Computed values

orthorhombic Ga6AlAsSb6 (space group No. 44) (-0.5% uniaxial strain along [100]) was studied in HSE06, where its computed smallest direct gap equals 0.884 eV, its energy relative to the unstrained cell equals 0.207 meV/atom and its uniaxial stress, positive in tension equals -0.476 GPa.